With hybrid DFT (HSE06), we obtain for Al4NbY [F-43m, cubic] a cell volume V (Z = 4) of 426.6 Å³. Calculations on GaAlAg2S4 [I-4, tetragonal] with DFT (PBEsol) yield a cell volume V of 333.0 Å³ and a number of atoms in the cell of 16. Calculations on AuK2 [P63/mmc, hexagonal] with r2SCAN+rVV10 yield a cell volume V (6 atoms) of 284.2 Å³ and a volume per atom of 47.37 Å³. With DFT (PBEsol), we obtain for Fe [I4/mmm, tetragonal] a cell volume V of 20.49 Å³ and a number of atoms in the cell of 2. With hybrid DFT (HSE06), we obtain for VCo3 [P63/mmc] a cell volume V (Z = 6) of 304.1 Å³ and a volume per atom of 12.67 Å³. Calculations on NiGeO3 [R32, rhombohedral] with SevenNet-l3i5 (machine-learned potential) yield a cell volume V (hexagonal axes) of 296.1 Å³, a number of formula units Z of 6 and a volume per atom of 9.870 Å³. Calculations on Fe3Ge2O8 [Pnnm, orthorhombic] with r2SCAN+U yield a cell volume V of 303.7 Å³ and a number of formula units Z of 2. With hybrid DFT (HSE06), we obtain for ilmenite BiNaO3 a cell volume V (hexagonal axes, Z = 6) of 431.1 Å³. Calculations on SnHf2Se6 [P-31m, trigonal] with r2SCAN+D3(BJ) yield a cell volume V of 232.3 Å³ and a number of atoms in the cell of 9. Calculations on ScGe2SbSe5 [P3m1] with rev-vdW-DF2 yield a cell volume V (9 atoms) of 216.0 Å³ and a volume per atom of 24.00 Å³. Calculations on Cu2CdSiSe2Te2 [C2] with SevenNet-0+D3(BJ) (machine-learned potential) yield a cell volume V of 392.1 Å³ and a number of formula units Z of 2. With r2SCAN+D3(BJ)-ATM+SOC, we obtain for CuZnLa2 [Amm2, orthorhombic] a cell volume V (8 atoms) of 202.3 Å³. With DFT (r2SCAN), we obtain for Sc2O2Te [I4/mmm, tetragonal] a cell volume V of 162.3 Å³, a number of formula units Z of 2 and a volume per atom of 16.23 Å³. Calculations on InTi3 [Fm-3m, cubic] with DFT (PBEsol) yield a cell volume V of 279.9 Å³ and a number of atoms in the cell of 16. Calculations on BeHg4S4Se [R3m, rhombohedral] with hybrid DFT (HSE06) yield a cell volume V (hexagonal axes, 30 atoms) of 723.5 Å³. With DFT (PBE), we obtain for Na2Au [I4/mcm] a cell volume V (12 atoms) of 309.2 Å³ and a volume per atom of 25.77 Å³. Calculations on TiZrPb2O6 [P4mm, tetragonal] with PET-OMat-S (machine-learned potential) yield a cell volume V of 142.6 Å³ and a number of atoms in the cell of 10. Calculations on MoWSe2S2 [P3m1, trigonal] with r2SCAN+D3(BJ) yield a cell volume V (6 atoms) of 114.8 Å³. Calculations on Sn3Ge8Pb [P3m1, trigonal] with HISS yield a cell volume V of 319.8 Å³, a number of formula units Z of 1 and a volume per atom of 26.65 Å³. With r2SCAN+rVV10, we obtain for NpCuFrSe3 [Cmcm, orthorhombic] a cell volume V (24 atoms) of 708.2 Å³ and a volume per atom of 29.51 Å³. Calculations on V2LiO5 [Pmn21, orthorhombic] with r2SCAN+U yield a cell volume V (Z = 2) of 188.8 Å³. Calculations on Ru3P4 [P-6m2, hexagonal] with r2SCAN+rVV10 yield a cell volume V of 105.2 Å³ and a number of formula units Z of 1. Calculations on Zn8Sr3Ba [P3m1, trigonal] with DFT (r2SCAN) yield a cell volume V of 275.3 Å³ and a number of formula units Z of 1. Calculations on L12 Fe3Ge with MACE-MPA-0 (machine-learned potential) yield a cell volume V (Z = 1) of 48.81 Å³. With DFT (PBEsol), we obtain for HgZnCdMgS4 [Pmm2, orthorhombic] a cell volume V of 183.0 Å³ and a number of formula units Z of 1. With DFT (PBEsol), we obtain for Hg6Cd2S7Se [Cm, monoclinic] a cell volume V (32 atoms) of 824.9 Å³. Calculations on TiCaO3 [R-3, rhombohedral] with DFT (LDA) yield a cell volume V (hexagonal axes) of 348.4 Å³ and a number of formula units Z of 6. With DFT (PBEsol), we obtain for Ti3TaNb2C6 [P2/m] a cell volume V of 125.6 Å³ and a number of atoms in the cell of 12. Calculations on AlLiCs2F6 [P-3m1, trigonal] with TM yield a cell volume V of 159.0 Å³ and a number of atoms in the cell of 10. With WC, we obtain for GaAlIn2Se4 [I-42m, tetragonal] a cell volume V of 404.3 Å³, a number of formula units Z of 2 and a volume per atom of 25.27 Å³. Calculations on Pb2ZnFeO6 [R3, rhombohedral] with PET-OMat-S (machine-learned potential) yield a cell volume V (hexagonal axes) of 391.1 Å³, a number of atoms in the cell of 30 and a volume per atom of 13.04 Å³. Calculations on ZnIr2Hf2 [P4/mbm, tetragonal] with DFT (PBE) yield a cell volume V of 183.9 Å³ and a number of formula units Z of 2.